| Crystal | Space group | Case | Theory | Remark | Result | lab value |
|---|---|---|---|---|---|---|
| cubic NaLiAuIn | F-43m, No. 216 | - | r2SCAN meta-GGA | - | volume 19.1 Å³ per atom | - |
| CoH | Fm-3m | - | GGA-PBE | - | energy of formation 0.03 eV per atom | - |
| monoclinic NaH2S(SeH) | Cc, No. 9 | - | r2SCAN meta-GGA | - | electronic permittivity 3.02; lowest optical vibration at Γ 45 cm⁻¹; highest vibration at Γ, with the longitudinal shift 2557 cm⁻¹ | - |
| orthorhombic NaRuO3 | Pnma, No. 62 | - | r2SCAN meta-GGA | - | density 5.38 g/cm³; cohesive energy 4.56 eV/atom | - |
| monoclinic Li3Br3(ClO2)2 | P2, No. 3 | - | derived from perturbation theory for the dielectric response (r2SCAN) | - | birefringence within the layers 0.413 | - |
| tetragonal Ti4Pt3 | P4/mmm, No. 123 | - | GGA-PBEsol | - | volume 16.5 Å³ per atom | - |
| ordered In0.5Ga0.5Te | - | nanosheet | r2SCAN meta-GGA | doubtful | ionization potential 5.64 eV | - |
| hexagonal Rb2KBi | P63/mmc, No. 194 | temperature: 600 | self-consistent phonons (a learned potential corrected by r2SCAN+rVV10, on DFT's structure as the potential relaxed it when warm) | - | anharmonicity σ, without zero-point motion, at 600 K by SCPH in a potential corrected to r2SCAN 0.45 | - |
| 350 °C-annealed GaSb with an AlSb content of 40% and germanium doping of 10^19.1 cm⁻³ (growth conditions: 520 °C, anion share 0.5, 10^−3 bar hydrogen) | - | - | VASP (PBEsol) | in holes, at the solubility limit | log10 of the doping limit per cm³ 20.15 | - |
| orthorhombic NiPb3 | Cmce, No. 64 | - | r2SCAN meta-GGA | - | energy of formation 0.08 eV per atom | - |
| tetragonal Bi2GeTe3 | P4/mmm, No. 123 | - | HSE06 hybrid DFT | - | theoretical band gap 0.00 eV | - |
| cubic Li2HgSn | F-43m, No. 216 | - | GGA-PBEsol | - | lowest optical phonon at the zone centre (negative if imaginary) 108.6 cm⁻¹ | - |
| wurtzite AlN | P63mc | +2% biaxial strain in the (0001) plane, other dimensions held | HSE06@PBE | - | theoretical smallest direct gap 5.040 eV | unstrained AlN (wurtzite, P63mc): band gap 6.2 eV (298 K) |
| orthorhombic LiBeH3 | C2221, No. 20 | - | r2SCAN meta-GGA | - | net moment 0.00 μB per atom | - |
| cubic CsNaSiF6 | F-43m, No. 216 | - | HSE06 hybrid DFT | - | theoretical least direct gap 9.37 eV | - |
| monoclinic NaFe2O4 | P21/m, No. 11 | - | r2SCAN meta-GGA | the magnetic order is undecided | net moment 0.00 μB per atom | - |